| compound | space group | functional | remark | result | measured |
|---|---|---|---|---|---|
| C<sub>7</sub>H<sub>10</sub>F<sub>6</sub>O<sub>3</sub> | P2<sub>1</sub> | r2SCAN+rVV10 | - | energy above the convex hull 218 meV/atom; E<sub>coh</sub> 4.41 eV/atom; theoretical density 1.82 g/cm^3 | - |
| Sr3Hf2TiO9 | P-3m1 | r²SCAN | - | energy above the convex hull 31 meV/atom; E<sub>coh</sub> 6.78 eV/atom; theoretical density 6.78 g/cm^3; formation energy per atom including spin-orbit coupling -3.553 eV/atom | - |
| thallium perrhenate (TlReO<sub>4</sub>) | P2<sub>1</sub>/c | r²SCAN | - | energy above the convex hull 0.0 meV/atom; E<sub>coh</sub> 5.16 eV/atom; theoretical density 6.97 g/cm^3; formation energy per atom including spin-orbit coupling -1.614 eV/atom | TlReO4 (phase not stated): density = 6.89 g/cm³ |
| CrNa<sub>2</sub>SbTe<sub>4</sub> | P2/m | r2SCAN+rVV10 | - | energy above the convex hull 37 meV/atom; E<sub>coh</sub> 2.96 eV/atom; theoretical density 5.30 g/cm^3; formation energy per atom including spin-orbit coupling -0.597 eV/atom | - |
| MoNa<sub>3</sub>O<sub>4</sub>Cl | P4/nmm | r²SCAN | - | energy above the convex hull 1 meV/atom; E<sub>coh</sub> 4.60 eV/atom; theoretical density 2.98 g/cm^3 | - |
| 2H-niobium disulfide | P6<sub>3</sub>/mmc | r2SCAN+rVV10 | - | energy above the convex hull 0.0 meV/atom; theoretical density 4.45 g/cm^3 | density = 4.41 g/cm³ (hexagonal) |
| HgK<sub>2</sub>Po<sub>2</sub> | Ibam | r2SCAN+rVV10 | - | energy above the convex hull 0.0 meV/atom; E<sub>coh</sub> 2.24 eV/atom; theoretical density 5.79 g/cm^3; formation energy per atom including spin-orbit coupling -0.706 eV/atom | - |
| titanium(IV) iodate (Ti(IO<sub>3</sub>)<sub>4</sub>) | P-1 | r²SCAN | - | energy above the convex hull 0.0 meV/atom; E<sub>coh</sub> 3.36 eV/atom; theoretical density 4.77 g/cm^3; formation energy per atom including spin-orbit coupling -0.768 eV/atom | Ti(IO3)4 (phase not stated): density = 4.08 g/cm³ (305 K, pycnometry) |
| CaZnTe<sub>2</sub>O<sub>6</sub> | C2/c | r2SCAN+rVV10 | - | energy above the convex hull 77 meV/atom; E<sub>coh</sub> 4.31 eV/atom; theoretical density 4.50 g/cm^3; formation energy per atom including spin-orbit coupling -1.701 eV/atom | - |
| CuSr<sub>2</sub>LiP<sub>2</sub> | P-6m2 | r²SCAN | - | energy above the convex hull 20 meV/atom; E<sub>coh</sub> 3.68 eV/atom; theoretical density 3.99 g/cm^3 | - |
| Cd<sub>3</sub>RbCl<sub>7</sub> | C2/m | r2SCAN+rVV10 | - | energy above the convex hull 56 meV/atom; E<sub>coh</sub> 2.83 eV/atom; theoretical density 4.07 g/cm^3 | - |
| RbCaLaBr6 | P-31c | r2SCAN+rVV10 | - | energy above the convex hull 59 meV/atom; E<sub>coh</sub> 3.99 eV/atom; theoretical density 3.53 g/cm^3 | - |
| ordered Hf<sub>0.25</sub>Ti<sub>0.75</sub>O<sub>2</sub> | P-1 | r²SCAN | - | energy above the convex hull 50 meV/atom; E<sub>coh</sub> 6.99 eV/atom; theoretical density 6.09 g/cm^3; formation energy per atom including spin-orbit coupling -3.394 eV/atom | - |
| YbRbCl<sub>3</sub> | P6<sub>3</sub>/mmc | r2SCAN+rVV10 | - | energy above the convex hull 72 meV/atom; E<sub>coh</sub> 3.90 eV/atom; theoretical density 4.04 g/cm^3; formation energy per atom including spin-orbit coupling -2.475 eV/atom | - |
| Y2AtBr2 | C2/m | r2SCAN+rVV10 | - | energy above the convex hull 21 meV/atom; theoretical density 5.61 g/cm^3; formation energy per atom including spin-orbit coupling -1.476 eV/atom | - |
| BiTe2 | C2/m | r2SCAN+rVV10 | - | energy above the convex hull 47 meV/atom; E<sub>coh</sub> 2.69 eV/atom; theoretical density 7.32 g/cm^3; formation energy per atom including spin-orbit coupling -0.114 eV/atom | - |
| Ba<sub>5</sub>Si<sub>2</sub>N<sub>6</sub> | P2<sub>1</sub>2<sub>1</sub>2<sub>1</sub> | r²SCAN | - | energy above the convex hull 1 meV/atom; E<sub>coh</sub> 4.80 eV/atom; theoretical density 5.60 g/cm^3 | - |
| MgTl<sub>3</sub>Cl<sub>5</sub> | I4/mcm | r2SCAN+rVV10 | - | energy above the convex hull 32 meV/atom; E<sub>coh</sub> 3.25 eV/atom; theoretical density 5.42 g/cm^3; formation energy per atom including spin-orbit coupling -1.474 eV/atom | - |
| C<sub>10</sub>H<sub>10</sub>MnN<sub>4</sub>O<sub>10</sub> | P2<sub>1</sub>/c | r2SCAN+rVV10 | - | energy above the convex hull 120 meV/atom; E<sub>coh</sub> 5.08 eV/atom; theoretical density 2.02 g/cm^3 | - |
| SmKF<sub>4</sub> | Pnma | r²SCAN | 4f levels left out | energy above the convex hull 0.0 meV/atom; theoretical density 5.05 g/cm^3 | - |
| LaTl<sub>5</sub>Cl<sub>8</sub> | I-4 | r2SCAN+rVV10 | - | energy above the convex hull 9 meV/atom; E<sub>coh</sub> 3.58 eV/atom; theoretical density 6.04 g/cm^3; formation energy per atom including spin-orbit coupling -1.626 eV/atom | - |
| ErPO4 | I41/amd | r²SCAN | 4f levels left out | energy above the convex hull 0.0 meV/atom; theoretical density 6.24 g/cm^3 | - |
| RhNaCs<sub>2</sub>I<sub>6</sub> | Fm-3m | r2SCAN+rVV10 | - | energy above the convex hull 50 meV/atom; E<sub>coh</sub> 2.83 eV/atom; theoretical density 4.95 g/cm^3; formation energy per atom including spin-orbit coupling -1.097 eV/atom | - |
| AuRbF<sub>6</sub> | R-3 | r²SCAN | - | energy above the convex hull 0.0 meV/atom; E<sub>coh</sub> 2.89 eV/atom; theoretical density 5.19 g/cm^3; formation energy per atom including spin-orbit coupling -1.741 eV/atom | - |